Calculations on the fcc Cu(110)/cubic BaZrO3(100) interface, lattice match 3 with r2SCAN+rVV10 yield a shortest interatomic distance across the interface of 2.02 Å and an interface dipole potential step ΔV of 1.55 eV. With r2SCAN+rVV10, we obtain for P-3m1 Ti2O(01-11) on Pm-3m SrTiO3(110) a shortest interatomic distance across the interface of 1.89 Å and an interface dipole potential step ΔV of -0.267 eV. Calculations on the SiO2(110) (I-42d)/tetragonal Sr2TiO4(110) interface with r2SCAN+rVV10 yield a shortest interatomic distance across the interface of 1.62 Å. Calculations on the cubic LaPd3(110)/rhombohedral BaTiO3(11-20) interface with r2SCAN+rVV10 yield a shortest interatomic distance across the interface of 2.52 Å and an interface dipole potential step ΔV of -0.0591 eV. With r2SCAN+rVV10, we obtain for P-6m2 WC(10-10) on Imma BaPbO3(121) a shortest interatomic distance across the interface of 1.31 Å and an interface dipole potential step ΔV of -0.0529 eV. With r2SCAN+rVV10, we obtain for C2/m MnPS3(001) on Fd-3m Si(111), fit 3 a shortest interatomic distance across the interface of 3.19 Å. With r2SCAN+rVV10, we obtain for Pm-3m FeRh(110) on I4/mmm XeF2(101) a shortest interatomic distance across the interface of 1.76 Å and an interface dipole potential step ΔV of -2.63 eV. With r2SCAN+rVV10, we obtain for Pm-3m LaCd(110) on I4mm Pb2ZrTiO6(110) [perovskite (100)] a shortest interatomic distance across the interface of 2.47 Å.